Calculated properties

crystal; symmetry; method; isotropic aggregate VS [km s⁻¹]; elastic Debye temperature θD [K]
monoclinic Fr₂KIBr₂; C2/m, no. 12; PET-MAD-S 1.6 (machine-learned potential); 1.080; 97.79
orthorhombic Nb₂WSiGe; Pmc2₁, no. 26; r2SCAN meta-GGA; 3.462; 457.6
Pb5SnTe6; C2/m; HISS; 1.924; 196.0
monoclinic Sr₂IrCd; Cm, no. 8; HSE06 hybrid DFT; 1.138; 115.6
monoclinic KRbLaAsSe₄; P2/m, no. 10; DFT (PBEsol); 2.095; 224.2
WMoCo8Al2; P3m1; DFT (PBEsol); 3.193; 472.1
monoclinic Mg₂Sn₂PAs₃; Pm, no. 6; MACE-MPA-0 (machine-learned potential); 1.878; 208.3
hexagonal Hf₂Fe₃Sn; P6₃/mmc, no. 194; DFT (PBEsol); 2.698; 361.9
Ba2AsTaO6; Fm-3m; DFT (PBEsol); 3.204; 440.8